{"formula": "FeTaO4", "sg": "I-4m2, tetragonal", "xc": "HSE06 hybrid DFT", "cell volume [Å³]": 147.8, "number of formula units Z": 2, "volume per atom [Å³]": 12.32}
{"formula": "MnTe", "sg": "Cmcm, orthorhombic", "xc": "DFT (PBEsol)", "remark": "doubtful", "conventional cell volume [Å³]": 173.8, "number of atoms in the cell": 8}
{"formula": "MoPt2Zn", "sg": "P4/mmm, tetragonal", "xc": "DFT (PBEsol)", "conventional cell volume (4 atoms) [Å³]": 57.86}
{"formula": "LaAu3Al2", "sg": "P6/mmm, hexagonal", "xc": "HSE06 hybrid DFT", "volume of the conventional unit cell (6 atoms) [Å³]": 120.7}
{"formula": "AlTlBiAsTe4", "sg": "P2/m", "xc": "DFT (PBEsol)", "unit cell volume [Å³]": 234.3, "number of formula units Z": 1, "volume per atom [Å³]": 29.29}
{"formula": "NaBrF6", "sg": "R-3m, rhombohedral", "xc": "PET-MAD-S 1.6 (machine-learned potential)", "volume of the conventional unit cell (hexagonal axes) [Å³]": 360.4, "number of formula units Z": 3, "volume per atom [Å³]": 15.02}
{"formula": "Li2O", "sg": "Fm-3m", "xc": "r2SCAN meta-GGA", "unit cell volume (Z = 4) [Å³]": 95.64, "volume per atom [Å³]": 7.970}
{"formula": "TiWCSi", "sg": "R3m", "xc": "MACE-MPA-0 (machine-learned potential)", "cell volume (hexagonal axes, Z = 3) [Å³]": 154.4, "volume per atom [Å³]": 12.87}